Calculated properties

With PBEsol, we obtain for Co3Ir4 [I4/mmm] (remark: doubtful) an enthalpy of formation of 0.05 eV atom⁻¹.